Compound	Space group	Case	Method	Remark	Result
Cu2MgGeTe4	I-42m	Nd on Cu's site	r2SCAN+rVV10 with HSE06 band edges	further charges may be stable	number of unpaired non-4f electrons (q = +2) 0.00; number of unpaired non-4f electrons (q = +1) 1; number of unpaired non-4f electrons (q = 0) 0.00
SrAs2O6	P-31m	Nd on Sr's site	r2SCAN with HSE06 band edges	-	number of unpaired non-4f electrons (q = +1) 0.00; number of unpaired non-4f electrons (q = 0) 1; number of unpaired non-4f electrons (q = -1) 0.00